Calculated properties

YNi2Zn2 (I4/mmm) by DFT-r2SCAN => average volume per atom 15.8 Å³ per atom
La4Pd12Sn (No. 229) by DFT-r2SCAN => rigidity modulus 19.1 GPa, Young's modulus 54.3 GPa, Poisson's ratio 0.42, calculated density 9.85 g/cm^3, hydrostatic bulk modulus 119 GPa, universal anisotropy factor AU 0.10